Calculated properties

According to DFT (r2SCAN), high-temperature barium metagermanate has a hole polaron binding energy (Fröhlich model) of 457 meV and a large-polaron binding energy for electrons of 122 meV.
At the DFT (r2SCAN) level, HP-clinoenstatite magnesium metasilicate shows a hole polaron binding energy (Fröhlich model) of 466 meV and a large-polaron binding energy for electrons of 159 meV.
According to DFT (r2SCAN), zinc-blende aluminium arsenide [F-43m] has a hole polaron binding energy (Fröhlich model) of 15 meV and a large-polaron binding energy for electrons of 11 meV.